DFT results

Y2IrNi (Amm2)
functional: r2SCAN
unit cell volume: 166.7 Å³
number of atoms in the cell: 8